Computed values

With Boltzmann equation in r2SCAN, with Co's mass set to 27, we obtain for CoAlO3 (space group #161) (temperature: 300, mass of: Co, mass: 27.0) an average lattice thermal conductivity at room temperature (BTE, r2SCAN) with the atomic mass of one element changed of 63.53 W/(m·K), a largest principal value of the r2SCAN BTE lattice thermal conductivity tensor at room temperature with the mass of one element artificially altered of 72.06 W/(m·K), a κ_lat along the lowest-conductivity axis (T = 300 K, BTE, r²SCAN, mass of one atomic species changed) of 59.27 W/(m·K), a κ_lat anisotropy ratio (max/min) at room temperature from the r2SCAN phonon BTE with mass substitution on a single element of 1.22, an isotopically pure average lattice thermal conductivity at room temperature (r2SCAN, BTE, one element's mass changed) of 63.67 W/(m·K) and a mean phonon Γ/ω at room temperature (r2SCAN BTE, atomic mass of one species altered) of 0.34 %. With Boltzmann equation in r2SCAN, with Cr's mass set to 69.7, we obtain for spinel CoCr2O4 (temperature: 300, mass of: Cr, mass: 69.7) (remark: without scattering by spins) an average lattice thermal conductivity at room temperature (BTE, r2SCAN) with the atomic mass of one element changed of 50.21 W/(m·K), a largest principal value of the r2SCAN BTE lattice thermal conductivity tensor at room temperature with the mass of one element artificially altered of 50.21 W/(m·K), a κ_lat along the lowest-conductivity axis (T = 300 K, BTE, r²SCAN, mass of one atomic species changed) of 50.21 W/(m·K), a κ_lat anisotropy ratio (max/min) at room temperature from the r2SCAN phonon BTE with mass substitution on a single element of 1.00, an isotopically pure average lattice thermal conductivity at room temperature (r2SCAN, BTE, one element's mass changed) of 50.68 W/(m·K) and a r2SCAN phonon thermal conductivity in the a direction at room temperature from Boltzmann transport theory with one element's mass artificially altered of 50.21 W/(m·K).